r2SCAN+U gives BaMo6O10 (space group Pnma, no. 62) an effective valence band density of states (300 K) of 5.4e+20 cm⁻³, a spacing between the uppermost valence band and the next one of like spin of 0.00 eV and an energy separation between the spin-up and spin-down valence-band maxima of 0.04 eV.
r2SCAN+U predicts that CuNi2(PO4)2 (space group P21/c) has an effective valence band density of states (300 K) of 1.9e+20 cm⁻³, a spacing between the uppermost valence band and the next one of like spin of 0.05 eV and an energy separation between the spin-up and spin-down valence-band maxima of 0.21 eV.